Computed values

KCuHfSe3 (space group #11) was studied in hybrid DFT (HSE06), where its total spin moment equals 0.00 μB per formula unit.
GdCoSi (space group #129) was studied in DFT (r2SCAN), where its total spin moment equals 0.00 μB per formula unit.
Within DFT (r2SCAN), Ti5CN4 (space group R-3m) is found to have a total spin moment of 0.00 μB per formula unit.
Within r²SCAN+rVV10, Mg16SnTe18 (space group P3) is found to have a total spin moment of 0.00 μB per formula unit.
Mn3ZnCr8O16 (space group #21) was studied in PBE+U (remark: another spin order may be lower), where its total spin moment equals 5.01 μB per formula unit.
calcite-type TiBO3 (space group #167) was studied in SCAN, where its total spin moment equals 1.0 μB per formula unit.
Within DFT (r2SCAN), Li3OsO4 (space group #15) is found to have a total spin moment of 0.00 μB per formula unit.
Mn2C (space group Pnnm) was studied in r²SCAN+SOC, where its total spin moment equals 4.50 μB per formula unit.
Within hybrid DFT (HSE06), Li4IrO4 (space group #87) (remark: not the ground state) is found to have a total spin moment of 3.00 μB per formula unit.
Within DFT (r2SCAN), Sc5Ti5Sn6 (space group #38) is found to have a total spin moment of 5.09 μB per formula unit.
Within r²SCAN+U, RbNiF4 (space group #127) is found to have a total spin moment of 0.00 μB per formula unit.
6R-TaSe2 was studied in r²SCAN+rVV10, where its total spin moment equals 0.35 μB per formula unit.